Calculated properties

r2SCAN+rVV10 run on LaAuSb (P63/mmc) finished: thermal pressure at 300 K (a) = 2.9 MPa/K, thermal pressure at 300 K (b) = 2.9 MPa/K, thermal pressure at 300 K (c) = 2.6 MPa/K
r²SCAN run on Ca2YW2O8(AsO4) (I4_1/a, tetragonal) finished: thermal pressure at 300 K (a) = 3.4 MPa/K, thermal pressure at 300 K (b) = 3.4 MPa/K, thermal pressure at 300 K (c) = 3.6 MPa/K
r²SCAN run on BaCr2As2 (I4/mmm) finished: thermal pressure at 300 K (a) = 2.5 MPa/K, thermal pressure at 300 K (b) = 2.5 MPa/K, thermal pressure at 300 K (c) = 2.4 MPa/K
r²SCAN run on ordered Ga0.75Al0.25P (I-42m, tetragonal) finished: thermal pressure at 300 K (a) = 1.3 MPa/K, thermal pressure at 300 K (b) = 1.3 MPa/K, thermal pressure at 300 K (c) = 1.2 MPa/K
r²SCAN run on ortho-II YBCO6.5 finished: thermal pressure at 300 K (a) = 4.0 MPa/K, thermal pressure at 300 K (b) = 4.5 MPa/K, thermal pressure at 300 K (c) = 4.2 MPa/K
r²SCAN run on AlB2-type manganese diboride finished: thermal pressure at 300 K (a) = 4.3 MPa/K, thermal pressure at 300 K (b) = 4.3 MPa/K, thermal pressure at 300 K (c) = 4.4 MPa/K
r²SCAN run on MnFeGe (P-3m1, trigonal) finished: thermal pressure at 300 K (a) = 5.2 MPa/K, thermal pressure at 300 K (b) = 5.2 MPa/K, thermal pressure at 300 K (c) = 4.8 MPa/K
r²SCAN run on tetragonal diplatinum silicide finished: thermal pressure at 300 K (a) = 5.3 MPa/K, thermal pressure at 300 K (b) = 5.3 MPa/K, thermal pressure at 300 K (c) = 5.5 MPa/K
r²SCAN run on pentaniobium trisilicide (I4/mcm, tetragonal) finished: thermal pressure at 300 K (a) = 3.6 MPa/K, thermal pressure at 300 K (b) = 3.6 MPa/K, thermal pressure at 300 K (c) = 3.5 MPa/K